First-principles data

r2SCAN+U predicts that Sr₂CoInO₅ (Cmc2₁) has an electrons per atom (filled shells, O 2p) of 5.1 and a band centre from the valence band top (filled shells, O 2p) of -1.75 eV. r2SCAN+rVV10 gives FeTaSe₃ (Cmc2₁) a formation energy of -0.7 eV per atom. derived from diffusion Monte Carlo on cohesion (with LDA's fixed nodes) and from the RPA on formation and cohesion (on r2SCAN's orbitals) gives LiC₃H₂N₇·H₂O (P-1) a shortfall of the RPA's cohesive energy of 0.21 eV per atom. r2SCAN+U+rVV10 gives Fe₃Si₄O₁₀(OH)₂ (P1) a bulk modulus of 71 GPa. r2SCAN predicts that Gd₃Si₅ in contact with InP(110) has an interface energy of -0.0571 J/m². r2SCAN predicts that hcp In (P63/mmc) has a resistivity times mean free path, ρλ (along c) of 6.171 10⁻¹⁶ Ω m² and an energy relative to the I4/mmm structure of 19.62 meV/atom. r2SCAN gives CsRb₂KAu₄ (R-3m) a mean Bader charge (Cs) of 0.75 e, a mean Bader charge (Rb) of 0.78 e, a mean Bader charge (K) of 0.80 e and a mean Bader charge (Au) of -0.78 e. HSE12 gives Mg₃Pd₄Ga₂ (P-3m1) (under biaxial strain of +2.4% in the (0001) plane, other dimensions fixed) a calculated band gap of 0.0 eV.